Calculated properties

With PET-OMAD-S (machine-learned potential), we obtain for SrSnSSe (space group Pmm2) a conventional cell volume of 109.1 Å³ and a number of atoms in the cell of 4.
Calculations on TiVC2 (space group P6_3/mmc, no. 194) with PBEsol yield a conventional cell volume (8 atoms) of 74.17 Å³ and a volume per atom of 9.271 Å³.